Simulation summary

DFT-r2SCAN predicts that ullmannite-type IrBiSe (for T = 300 K) has a 50% thermal conductivity accumulation frequency of 50 cm^-1 and a 90% thermal conductivity accumulation frequency of 84 cm^-1.
DFT-r2SCAN gives Pr2Ta2O7Cl2 (C2/m) (at 300 K) a 50% thermal conductivity accumulation frequency of 67 cm^-1 and a 90% thermal conductivity accumulation frequency of 214 cm^-1.
r²SCAN+rVV10 gives BiYTe₃ (R3m) (for T = 300 K) a 50% thermal conductivity accumulation frequency of 30 cm^-1 and a 90% thermal conductivity accumulation frequency of 69 cm^-1.
r²SCAN+rVV10 gives Mg2GeI6 (P-31m) (at 300 K) a 50% thermal conductivity accumulation frequency of 29 cm^-1 and a 90% thermal conductivity accumulation frequency of 61 cm^-1.
r²SCAN+rVV10 predicts that In₂BaTe₂S₂ (Cccm) (for T = 600 K) has a 50% thermal conductivity accumulation frequency of 30 cm^-1 and a 90% thermal conductivity accumulation frequency of 100 cm^-1.
DFT-r2SCAN predicts that CsZn₂BO₃Cl₂ (R32) (for T = 300 K) has a 90% thermal conductivity accumulation frequency of 185 cm^-1.
r²SCAN+rVV10 predicts that InTe (R3̄m) (for T = 600 K) has a 50% thermal conductivity accumulation frequency of 30 cm^-1 and a 90% thermal conductivity accumulation frequency of 58 cm^-1.
r²SCAN+U gives Ba3CoTa2O9 (P-3m1) (at 300 K) a 50% thermal conductivity accumulation frequency of 70 cm^-1 and a 90% thermal conductivity accumulation frequency of 305 cm^-1.
r²SCAN+rVV10 gives CdIn2GeAs4 (I-42m) (at 300 K) a 50% thermal conductivity accumulation frequency of 31 cm^-1 and a 90% thermal conductivity accumulation frequency of 77 cm^-1.
DFT-r2SCAN predicts that SrGe₂P₂ (P4₂mc) (for T = 600 K) has a 50% thermal conductivity accumulation frequency of 37 cm^-1 and a 90% thermal conductivity accumulation frequency of 118 cm^-1.
r²SCAN+rVV10 gives MgCaBaP₂ (Cmc2₁) (for T = 600 K) a 50% thermal conductivity accumulation frequency of 48 cm^-1 and a 90% thermal conductivity accumulation frequency of 201 cm^-1.
DFT-r2SCAN predicts that IrGaYO₆ (P3̄1c) (for T = 300 K) has a 50% thermal conductivity accumulation frequency of 65 cm^-1 and a 90% thermal conductivity accumulation frequency of 130 cm^-1.
r²SCAN+U gives Co₂GeO₄ (R3̄m) (for T = 600 K) a 50% thermal conductivity accumulation frequency of 81 cm^-1 and a 90% thermal conductivity accumulation frequency of 193 cm^-1.
DFT-r2SCAN gives HgNd₂O₄ (C2/m) (for T = 300 K) a 50% thermal conductivity accumulation frequency of 40 cm^-1 and a 90% thermal conductivity accumulation frequency of 121 cm^-1.
r²SCAN+rVV10 predicts that MgCa₂SbAs (Cmc2₁) (for T = 300 K) has a 50% thermal conductivity accumulation frequency of 46 cm^-1 and a 90% thermal conductivity accumulation frequency of 114 cm^-1.
r²SCAN+rVV10 predicts that Sn₂ZnMgAs₄ (I4̄) (for T = 300 K) has a 50% thermal conductivity accumulation frequency of 37 cm^-1 and a 90% thermal conductivity accumulation frequency of 83 cm^-1.